MoCo2 (Immm) by r2SCAN+rVV10 (remark: another spin order may be lower) => net moment per formula unit 2.41 μB
orthorhombic PaMnSi₂ (#62) by r2SCAN meta-GGA => net moment 0.00 μB/formula unit
triclinic Cu₃MoO₆ (#2) by r2SCAN meta-GGA (remark: the magnetic order is undecided) => magnetic moment per formula unit 2.0 μB
hexagonal VWS₂Se₂ (#187) by vdW-DF => total magnetic moment per formula unit 0.69 μB
monoclinic Sr₂RuO₅ (#14) by HSE06 hybrid DFT => total magnetization 0.00 μB per formula unit
tetragonal B₁₄As₃P₁₁ (#115) by r2SCAN+rVV10 => magnetic moment 0.00 μB per formula unit
CeNiAl2 (Cmcm) by r2SCAN meta-GGA (remark: the magnetic order is undecided) => total magnetic moment per formula unit 0.00 μB
tetragonal dimanganese antimonide (#129) by DFT (PBEsol) (remark: not the ground state) => magnetic moment 4.87 μB per formula unit
Al2VSe2S2 (P-3m1) by r2SCAN+rVV10 => magnetic moment 0.00 μB per formula unit
tetragonal LiNi₄O₅ (#87) by r2SCAN meta-GGA => magnetic moment per formula unit 0.00 μB
cubic Nb₄RuRh₃Ge₄ (#215) by r2SCAN meta-GGA => total spin moment 0.00 μB per formula unit
orthorhombic Sc₃Zr₆Al₂Ge₆Te (#59) by r2SCAN+rVV10 => total spin moment 0.00 μB per formula unit
RaPbCl6 (R-3) by r2SCAN+rVV10 => net magnetic moment 0.00 μB/formula unit
KRh2SiP (Pnma) by r2SCAN+rVV10 => total magnetic moment per formula unit 0.00 μB
TiAl2Si (I4/mmm) by r2SCAN meta-GGA => net magnetic moment 0.00 μB/formula unit
tetragonal Fe₄RhPd₂Ni (#123) by DFT (PBEsol) (remark: another spin order may be lower) => total magnetization 13.03 μB per formula unit